Calculated properties

With PBEsol, we obtain for Cu<sub>7</sub>O<sub>12</sub>Sc [#204] a conventional cell volume (40 atoms) of 373.5 Å³.

With vdW-DF3-opt2, we obtain for trigonal GeSb<sub>4</sub>Te<sub>7</sub> a cell volume V of 377.3 Å³ and a number of formula units Z of 1.

With LDA, we obtain for C<sub>2</sub>Ca-I [#139] a unit cell volume (6 atoms) of 89.03 Å³.

With r2SCAN, we obtain for Sr2Hf7O16 [R-3] a conventional cell volume (hexagonal axes, Z = 3) of 939.0 Å³ and a volume per atom of 12.52 Å³.

With PET-OMat-S (machine-learned potential), we obtain for La2Co4B2SiGe [Amm2] a volume of the unit cell (20 atoms) of 303.6 Å³ and a volume per atom of 15.18 Å³.

Calculations on CeDy<sub>3</sub>K<sub>3</sub>S<sub>8</sub> [#166] with r²SCAN+rVV10 yield a unit cell volume (hexagonal axes) of 1225 Å³ and a number of atoms in the cell of 45.

Calculations on layered perovskite MoO<sub>4</sub>Sr<sub>2</sub> with HSE06 yield a cell volume V (Z = 2) of 196.8 Å³.

With PET-OMATPES (a learned potential that was trained on r²SCAN), at its own relaxed structure and not DFT's, we obtain for Co<sub>2</sub>MnSn [#225] a unit-cell volume of 211.4 Å³, a number of formula units Z of 4 and a volume per atom of 13.21 Å³.